{"compound": "BiFe(AsO4)2", "space_group": "I-4m2, tetragonal", "method": "r²SCAN+U", "electron mass (in the ab plane) [m_e]": 35, "electron mass (along c) [m_e]": 14}
{"compound": "Sr2CdRuO6", "space_group": "C2/m, monoclinic", "method": "DFT-HSE06", "calculated band gap [eV]": 0.6}
{"compound": "Y2Rh3PdGa4", "space_group": "P-4m2, tetragonal", "method": "DFT-r2SCAN", "interband ε2 (0.5 eV)": 98, "interband ε2 (0.75 eV)": 55, "interband ε2 (1 eV)": 38, "interband ε2 (1.25 eV)": 26, "interband ε2 (1.5 eV)": 19, "interband ε2 (2 eV)": 13}
{"compound": "Na4H4TeS3", "space_group": "Cm, monoclinic", "method": "DFT-PBEsol", "remark": "doubtful: two programs disagree under PBEsol", "lowest optical phonon at the zone centre (negative if imaginary) [cm⁻¹]": -266.4}
{"compound": "Ba2ScAuO6", "space_group": "Fm-3m, cubic", "method": "MACE-MPA-0 (machine-learned potential)", "longitudinal speed of sound in a polycrystal [km/s]": 5.644, "transverse speed of sound in a polycrystal [km/s]": 3.130, "elastic Debye temperature [K]": 428.4}
{"compound": "c-boron nitride", "system": "vacancy–carbon defect pair (V_N–C_N)", "method": "PBE0", "remark": "C_N–v_N can rearrange into a lower defect", "transition level above valence band (+2/+1) [eV]": 1.55, "transition level above valence band (+1/0) [eV]": 1.79, "transition level above valence band (0/-1) [eV]": 5.68, "transition level above valence band (-1/-2) [eV]": 5.69}
{"compound": "Ho2Cu(SO4)2(TeO3)2", "space_group": "P-1, triclinic", "system": "for T = 600 K", "method": "DFT-r2SCAN", "frequency below which heat is carried (50%) [cm-1]": 47, "frequency below which heat is carried (90%) [cm-1]": 370}
{"compound": "Pd4AgAu5", "space_group": "P4/mmm, tetragonal", "method": "DFT-r2SCAN", "interband ε2 (3 eV)": 9.3, "interband ε2 (5 eV)": 4.6}